Crystal	Symmetry	System	Functional	Isomer shift at Sn nuclei (CaSnO3 or SnO2 standard) [mm/s]	Sn quadrupole splitting [mm/s]	Electric field gradient V_zz at Sn [×10²¹ V/m²]	tin electric field gradient (EFG) asymmetry parameter
C16H16Cl2O2Sn	No. 9	119Sn Mössbauer effect	r2SCAN+rVV10	1.43	-4.23	50.9	0.12
SnLa3N2	No. 59	119Sn Mössbauer effect	r2SCAN+rVV10	2.08	-1.98	23.6	0.26